{"compound": "tetragonal CaBe₂N₂", "space_group": "I4/mcm, tetragonal", "system": "point defect Va_N⁰", "method": "DFT (r2SCAN)", "total magnetic moment difference (cell with one vacancy minus perfect cell) [μ_B]": 1}